[HSE06 with spin–orbit coupling] WMgSr2O6 in Fm-3m, cubic, p-type carriers: Seebeck coefficient S at T = 600 K and doping concentration 1e+18 cm⁻³ = 807 μV/K, Seebeck coefficient S at T = 600 K and doping concentration 1e+19 cm⁻³ = 609 μV/K, Seebeck coefficient S at T = 600 K and doping concentration 1e+20 cm⁻³ = 411 μV/K, Seebeck coefficient S at T = 600 K and doping concentration 1e+21 cm⁻³ = 217 μV/K
[r2SCAN with spin–orbit coupling] WIn2Ba3O9 in P-3m1, trigonal, electron transport: Seebeck coefficient S at T = 600 K and doping concentration 1e+18 cm⁻³ = -799 μV/K, Seebeck coefficient S at T = 600 K and doping concentration 1e+19 cm⁻³ = -600 μV/K, Seebeck coefficient S at T = 600 K and doping concentration 1e+20 cm⁻³ = -402 μV/K, Seebeck coefficient S at T = 600 K and doping concentration 1e+21 cm⁻³ = -199 μV/K